Simulation summary

Formula, Case, Theory, Frequency below which heat is carried in 100 nm grains (50%) [cm-1], Frequency below which heat is carried in 100 nm grains (90%) [cm-1]
4H-AlN, temp. 600 K, r²SCAN, 275, 487